DFT results

We ran HSE06 on CaTi2SnO6 in Amm2 and found that its elastic modulus E at the HSE06 level is 133 GPa, its modulus of rigidity is 53 GPa, its bulk modulus B is 91 GPa, its minimum single-crystal shear modulus G_min is 30.1 GPa and its ratio of minimum linear compressibility to volume compressibility is 5.9 %.